Calculated properties

PbZnSSe in P4/mmm by PBEsol → unit-cell volume 89.27 Å³, number of atoms in the cell 4, volume per atom 22.32 Å³
KICl$_2$ in Pnnm by r2SCAN+rVV10 → unit-cell volume 277.7 Å³, number of atoms in the cell 8